We ran r2SCAN on HfZrPtS₃Se₃ in Cm (remark: doubtful) and found that its absorption index k at 589 nm is 1.281.
When GeS₂ in P4₂/nmc is calculated with r2SCAN+D3(BJ) (remark: doubtful), the absorption index k at 589 nm is 0.029 and the absorption index k at 193 nm is 2.091.